Simulation summary

r2SCAN+U run on KNa4F5 (R-3m) finished: volume of the conventional unit cell (hexagonal axes, 30 atoms) = 399.0 Å³
r2SCAN run on BaSc2F8 (Cmmm) finished: volume of the conventional unit cell = 409.0 Å³, number of atoms in the cell = 22
optB88-vdW run on HfTi2Al4 (I4/mmm) finished: volume of the conventional unit cell (Z = 2) = 238.9 Å³
r2SCAN run on YInTe2 (R-3m) finished: volume of the conventional unit cell (hexagonal axes, Z = 3) = 409.1 Å³, volume per atom = 34.09 Å³
rev-vdW-DF2 run on Co2SSe (P4mm) finished: volume of the conventional unit cell = 65.40 Å³, number of formula units Z = 1
PBEsol run on MgCdZnS3 (Cm) finished: volume of the conventional unit cell = 264.4 Å³, number of formula units Z = 2
PET-MAD-S 1.6 (machine-learned potential) run on TaSbO5 (Cmcm) finished: volume of the conventional unit cell (Z = 4) = 384.2 Å³
r2SCAN run on TaBS4 (I41/amd) finished: volume of the conventional unit cell (Z = 4) = 416.9 Å³
r2SCAN+U+rVV10 run on Sr5CuO3(O2)3 (P2/m) finished: volume of the conventional unit cell = 212.8 Å³, number of atoms in the cell = 15
PBEsol run on CaSnO2S (P4mm) finished: volume of the conventional unit cell (5 atoms) = 84.65 Å³
r2SCAN run on MgCdZnTeO6 (R3) finished: volume of the conventional unit cell (hexagonal axes) = 338.4 Å³, number of formula units Z = 3, volume per atom = 11.28 Å³
rVV10 run on BP (Fmm2) finished: volume of the conventional unit cell = 135.9 Å³, number of atoms in the cell = 8, volume per atom = 16.98 Å³
SevenNet-l3i5 (machine-learned potential) run on cubic perovskite caesium lead triiodide finished: volume of the conventional unit cell = 260.0 Å³, number of formula units Z = 1
PBEsol run on MoMn3Pd12 (P4/mmm) finished: volume of the conventional unit cell (Z = 1) = 230.8 Å³
rev-vdW-DF2 run on Mo3Se4Te2 (P-3m1) finished: volume of the conventional unit cell = 198.0 Å³, number of formula units Z = 1
PBEsol run on MgHgZn2Se4 (I-42m) finished: volume of the conventional unit cell = 396.1 Å³, number of formula units Z = 2, volume per atom = 24.76 Å³